Computed values

Crystal  Symmetry  Functional  Result  expt.
rhombohedral PtCo$_{3}$Si$_{4}$  R3, no. 146  PET-OMAD-S (machine-learned potential)  lowest optical phonon at the zone centre (negative if imaginary) 116.2 cm⁻¹; mean linear thermal expansion coefficient at 300 K 9.992 10⁻⁶/K; mean Grüneisen parameter at 300 K 2.107; heat capacity at constant pressure at 300 K 178.16 J/(mol K); entropy at 298.15 K 194.40 J/(mol K)  -
trigonal SrCa$_{2}$Te$_{3}$  P-3m1, no. 164  r²SCAN  lowest optical phonon at the zone centre (negative if imaginary) 68.27 cm⁻¹; mean linear thermal expansion coefficient at 300 K 14.98 10⁻⁶/K; thermal expansion coefficient across the c axis at 300 K 15.02 10⁻⁶/K; thermal expansion coefficient along the c axis at 300 K 14.89 10⁻⁶/K; mean Grüneisen parameter at 300 K 1.463; heat capacity at constant pressure at 300 K 148.38 J/(mol K)  -
trigonal HgPbS  P3m1, no. 156  GGA-PBEsol  lowest optical phonon at the zone centre (negative if imaginary) 57.62 cm⁻¹; mean linear thermal expansion coefficient at 300 K 25.44 10⁻⁶/K; mean Grüneisen parameter at 300 K 1.338; heat capacity at constant pressure at 300 K 75.45 J/(mol K); entropy at 298.15 K 156.99 J/(mol K)  -
TiTe  P-6m2  GGA-PBEsol  lowest optical phonon at the zone centre (negative if imaginary) 247.0 cm⁻¹; mean linear thermal expansion coefficient at 300 K 10.12 10⁻⁶/K; thermal expansion coefficient across the c axis at 300 K 10.47 10⁻⁶/K; thermal expansion coefficient along the c axis at 300 K 9.402 10⁻⁶/K; mean Grüneisen parameter at 300 K 1.553; heat capacity at constant pressure at 300 K 47.70 J/(mol K)  -
orthorhombic Al$_{5}$P$_{4}$As  Imm2, no. 44  PET-OMAD-S (machine-learned potential)  lowest optical phonon at the zone centre (negative if imaginary) 83.94 cm⁻¹; mean linear thermal expansion coefficient at 300 K 2.525 10⁻⁶/K; mean Grüneisen parameter at 300 K 0.361; heat capacity at constant pressure at 300 K 210.3 J/(mol K); entropy at 298.15 K 232.4 J/(mol K)  -
monoclinic Ga$_{2}$Te$_{3}$  Cc, no. 9  PET-OMAD-S (machine-learned potential)  lowest optical phonon at the zone centre (negative if imaginary) 35.72 cm⁻¹; mean linear thermal expansion coefficient at 300 K 18.65 10⁻⁶/K; mean Grüneisen parameter at 300 K 1.142; heat capacity at constant pressure at 300 K 122.60 J/(mol K); entropy at 298.15 K 216.50 J/(mol K)  Ga2Te3 (F-43m): linear thermal expansion coefficient 8.3 10⁻⁶/K (300 K), heat capacity 129.58 J/(mol K) (298 K), standard entropy 222.59 J/(mol K) (298 K)
orthorhombic HfSSe  Pnma, no. 62  r²SCAN  lowest optical phonon at the zone centre (negative if imaginary) 64.14 cm⁻¹; mean linear thermal expansion coefficient at 300 K 9.935 10⁻⁶/K; mean Grüneisen parameter at 300 K 1.357; heat capacity at constant pressure at 300 K 70.65 J/(mol K); entropy at 298.15 K 99.57 J/(mol K)  -
tetragonal MgAg$_{2}$GeS$_{4}$  P-42m, no. 111  r²SCAN  lowest optical phonon at the zone centre (negative if imaginary) 32.87 cm⁻¹; mean linear thermal expansion coefficient at 300 K 4.679 10⁻⁶/K; mean Grüneisen parameter at 300 K 0.512; heat capacity at constant pressure at 300 K 181.44 J/(mol K); entropy at 298.15 K 274.56 J/(mol K)  -
cubic Ti$_{2}$C  Fd-3m, no. 227  r²SCAN  lowest optical phonon at the zone centre (negative if imaginary) 224.5 cm⁻¹; mean linear thermal expansion coefficient at 300 K 4.531 10⁻⁶/K; mean Grüneisen parameter at 300 K 0.850; heat capacity at constant pressure at 300 K 57.45 J/(mol K); entropy at 298.15 K 51.18 J/(mol K)  -
orthorhombic AuPd  Pmmn, no. 59  r²SCAN  lowest optical phonon at the zone centre (negative if imaginary) 69.49 cm⁻¹; mean linear thermal expansion coefficient at 300 K 13.11 10⁻⁶/K; mean Grüneisen parameter at 300 K 2.639; heat capacity at constant pressure at 300 K 50.92 J/(mol K); entropy at 298.15 K 83.90 J/(mol K)  -
NbP2  C2/m  GGA-PBEsol  lowest optical phonon at the zone centre (negative if imaginary) 165.9 cm⁻¹; mean linear thermal expansion coefficient at 300 K 5.189 10⁻⁶/K; mean Grüneisen parameter at 300 K 1.131; heat capacity at constant pressure at 300 K 64.23 J/(mol K); entropy at 298.15 K 62.58 J/(mol K)  -
tetragonal MgCdS$_{2}$  I-42d, no. 122  r²SCAN  lowest optical phonon at the zone centre (negative if imaginary) 67.32 cm⁻¹; mean linear thermal expansion coefficient at 300 K 4.132 10⁻⁶/K; mean Grüneisen parameter at 300 K 0.481; heat capacity at constant pressure at 300 K 90.08 J/(mol K); entropy at 298.15 K 122.84 J/(mol K)  -